Computed values

At the r2SCAN level, Hf$_{5}$Co$_{4}$Pd(101) [P4/mmm] (slab thickness = 9.2 Å) shows a highest spin moment of any atom of 1.523 μ_B.
According to r2SCAN, TaMn$_{2}$Pt$_{9}$ [P4/mmm] has an avg. Bader vol. (Ta) of 11.4 Å3, an avg. Bader vol. (Mn) of 9.8 Å3 and an avg. Bader vol. (Pt) of 16.8 Å3.
According to r²SCAN with HSE06 band edges, an Al$_{La}$ center in La$_{4}$Al$_{2}$O$_{9}$ [P2$_{1}$/c] (site multiplicity 4, Wyckoff letter e, coordinates 0.47 0.58 0.19) (remark: further charges may be stable) has a trap level E$_{t}$ − E$_{v}$ (0/-1) of 5.36 eV, a trap depth E$_{c}$ − E$_{t}$ (0/-1) of 0.36 eV, a trap level E$_{t}$ − E$_{v}$ (-1/-2) of 5.56 eV and a trap depth E$_{c}$ − E$_{t}$ (-1/-2) of 0.16 eV.
At the r²SCAN with HSE06 band edges level, a Ru$_{2}$P/Si(111) Schottky contact (remark: this method failed its lab check) shows an n-type Schottky barrier height of 0.40 eV and a p-type Schottky barrier height of 0.71 eV.
According to PET-MAD-S 1.6 (machine-learned potential), ScPd$_{5}$Sb [P4/mmm] has a wavenumber of the lowest-lying optical phonon at the Brillouin zone centre (negative if imaginary) of 91.20 cm-1.
According to PBEsol, Lu$_{3}$ScSb$_{4}$ [Pm$\bar{3}$m] (under uniaxial strain of +3% in the [111] direction, other dimensions fixed) has a R(589 nm) of 44.92 %, a refractive index n (λ = 589 nm) of 3.615, a refractive index n (λ = 193 nm) of 1.478 and an extinction coefficient at 193 nm of 2.074.
According to HSE06, the F$_{i}$-P$_{Si}$ complex in 4H-SiC has a pairing energy (Fermi level at the valence band maximum, positive = bound) of -0.40 eV, a pairing energy (Fermi level in the middle of the gap, positive = bound) of 0.37 eV, a pairing energy (Fermi level at the conduction band minimum, positive = bound) of 0.37 eV and a pairing energy (neutral pair from neutral constituents, positive = bound) of 3.51 eV.
At the r2SCAN level, Ca$_{3}$YIn$_{12}$ [P4/mmm] shows an absorption cross section per particle volume (C$_{abs}$/V) for a small sphere immersed in water, 400 to 700 nm of 11 μm²/μm³ and an absorption cross section per particle volume (C$_{abs}$/V) for a small sphere immersed in water, 700 to 1350 nm of 2.2 μm²/μm³.